[HSEsol] BaCa3Zn2N2As2 (No. 6): calculated smallest direct gap = 1.482 eV, median energy of the optical transitions = 4.372 eV